First-principles data

We ran HSE06+D3 on SrGeOSe2 [P212121] and found that its magnetic moment is 0.00 μB per formula unit.
When Zn9AgMn2 [#123] is calculated with r2SCAN, the magnetic moment is 0.00 μB per formula unit.
We ran r2SCAN on IrFe [#221] and found that its total magnetic moment is 0.00 μB per formula unit.
When Co2RuLa [#160] is calculated with PBEsol (remark: other calculations of this phase find no net moment), the net magnetic moment per formula unit is 2.26 μB.
We ran r2SCAN+rVV10 on Ba3SrO8 [#13] and found that its total magnetic moment per formula unit is 0.00 μB.
When Pd2Co3Fe3 [#166] is calculated with r2SCAN, the magnetic moment is 15.5 μB per formula unit.
We ran r2SCAN on W4Ti [#12] (remark: the magnetic order is undecided) and found that its net magnetic moment per formula unit is 0.00 μB.
We ran r2SCAN+rVV10 on VLi2Cs2Te4 [#21] and found that its magnetic moment is 1.00 μB/formula unit.